Calculated properties

| Compound | Space group | Functional | Result |
|---|---|---|---|
| C₁₂H₉N₅PtS₂ | P1̄ | r²SCAN+rVV10 | nearest neighbours (N–H) 1.03 Å; nearest neighbours (C–H) 1.08 Å; nearest neighbours (C–N) 1.17 Å; nearest neighbours (C–S) 1.66 Å; nearest neighbours (Pt–N) 2.05 Å |
| Co₂AgBr₆ | C2/c | r²SCAN+U+rVV10 | nearest neighbours (Co–Br) 2.41 Å; nearest neighbours (Ag–Br) 2.60 Å |
| dicobalt arsenide | P6̄2m | r²SCAN | nearest neighbours (Co–As) 2.23 Å |
| PdLa₃Ge₂ | Pnma | r²SCAN | nearest neighbours (Pd–Ge) 2.70 Å; nearest neighbours (La–Pd) 3.04 Å |
| Cr₂NiAg₂Se₆ | C2/m | r²SCAN | nearest neighbours (Ni–Se) 2.40 Å; nearest neighbours (Cr–Se) 2.52 Å; nearest neighbours (Ag–Se) 2.77 Å |
| AlFe₆Ta₅ | Immm | r²SCAN | nearest neighbours (Ta–Fe) 2.59 Å; nearest neighbours (Fe–Al) 2.63 Å |
| Tc₂CdBa₃O₉ | P3̄m1 | r²SCAN | nearest neighbours (Tc–O) 1.91 Å; nearest neighbours (Cd–O) 2.24 Å; nearest neighbours (Ba–O) 2.87 Å |
| Na6Ca3Mn(CO3)6F2 | P1 | r²SCAN+U | nearest neighbours (C–O) 1.27 Å; nearest neighbours (Mn–O) 2.10 Å; nearest neighbours (Ca–F) 2.21 Å; nearest neighbours (Na–F) 2.29 Å; nearest neighbours (Na–O) 2.31 Å; nearest neighbours (Ca–O) 2.32 Å |
| GaCo₃Mg₂ | P6₃/mmc | r²SCAN | nearest neighbours (Co–Co) 2.39 Å; nearest neighbours (Co–Ga) 2.47 Å; nearest neighbours (Mg–Co) 2.85 Å |
| KNaAgSb | P21/m | r²SCAN+rVV10 | nearest neighbours (Ag–Sb) 2.70 Å; nearest neighbours (Na–Sb) 3.20 Å; nearest neighbours (K–Ag) 3.45 Å |
| HgK₃O | P2₁/m | r²SCAN+rVV10 | nearest neighbours (K–O) 2.52 Å; nearest neighbours (Hg–Hg) 2.92 Å |
| C₆H₆Cl₅NZr | P2₁/c | r²SCAN+rVV10 | nearest neighbours (N–H) 1.02 Å; nearest neighbours (H–C) 1.08 Å; nearest neighbours (C–C) 1.39 Å; nearest neighbours (C–Cl) 1.74 Å; nearest neighbours (Zr–Cl) 2.35 Å |
| PtEr | Pnma | r²SCAN | nearest neighbours (Er–Pt) 2.83 Å |
| NiNa₂S₂ | Cmc2₁ | r²SCAN | nearest neighbours (Ni–S) 2.22 Å; nearest neighbours (Na–S) 2.80 Å |
| SnSi₂O₆ | C2/c | r²SCAN | nearest neighbours (Si–O) 1.60 Å; nearest neighbours (Sn–O) 1.97 Å |
| Ca3SbO6 | R-3 | r²SCAN | nearest neighbours (Sb–O) 1.99 Å; nearest neighbours (Ca–O) 2.29 Å |
| CoCd₂AgF₈ | Cmmm | r²SCAN+U | nearest neighbours (Co–F) 1.98 Å; nearest neighbours (Ag–F) 2.13 Å; nearest neighbours (Cd–F) 2.21 Å |
| InLaGe | P3m1 | r²SCAN | nearest neighbours (In–Ge) 2.74 Å; nearest neighbours (La–Ge) 3.10 Å |
| Mn4Ta2O9 | Cc | r²SCAN+U | nearest neighbours (Ta–O) 1.88 Å; nearest neighbours (Mn–O) 2.07 Å |
| Mn₂TiC | P4/nmm | r²SCAN | nearest neighbours (Mn–C) 1.97 Å; nearest neighbours (Ti–C) 2.10 Å; nearest neighbours (Mn–Mn) 2.52 Å |
| Al₃PdNi₂Y₃ | P6̄2m | r²SCAN | nearest neighbours (Pd–Al) 2.60 Å; nearest neighbours (Ni–Al) 2.72 Å; nearest neighbours (Y–Ni) 2.88 Å |
| CaKP | P4/nmm | r²SCAN+rVV10 | nearest neighbours (Ca–P) 2.87 Å; nearest neighbours (K–P) 3.21 Å |
| Sc6Au5Ga | Cmmm | r²SCAN | nearest neighbours (Sc–Au) 2.80 Å; nearest neighbours (Sc–Ga) 2.93 Å |
| lead(II) metavanadate | Pnma | r²SCAN | nearest neighbours (V–O) 1.60 Å; nearest neighbours (Pb–O) 2.58 Å |
| Ga₂Ni₃La₂ | Cmcm | r²SCAN | nearest neighbours (Ni–Ni) 2.34 Å; nearest neighbours (Ni–Ga) 2.52 Å; nearest neighbours (La–Ni) 2.88 Å |
| stannic chloride | P2₁/c | r²SCAN+rVV10 | nearest neighbours (Sn–Cl) 2.30 Å |
| Ag₂Pt₅Fe | I4/mmm | r²SCAN | nearest neighbours (Fe–Pt) 2.70 Å; nearest neighbours (Pt–Pt) 2.70 Å; nearest neighbours (Ag–Ag) 2.80 Å |
| Zn₃Zr | P6₃/mmc | r²SCAN | nearest neighbours (Zn–Zn) 2.68 Å; nearest neighbours (Zr–Zn) 2.81 Å |
| Pd₂Ni₃La | P6/mmm | r²SCAN | nearest neighbours (Ni–Ni) 2.56 Å; nearest neighbours (Ni–Pd) 2.58 Å; nearest neighbours (La–Pd) 2.96 Å |
| InLa₃B | Pm3̄m | r²SCAN | nearest neighbours (La–B) 2.67 Å; nearest neighbours (La–In) 3.78 Å |
| Cm(CO₃)F | P6̄2m | r²SCAN | nearest neighbours (C–O) 1.28 Å; nearest neighbours (Cm–F) 2.31 Å |
| Rh₃ScSb₂ | C2/m | r²SCAN | nearest neighbours (Rh–Sb) 2.51 Å; nearest neighbours (Sc–Rh) 2.79 Å |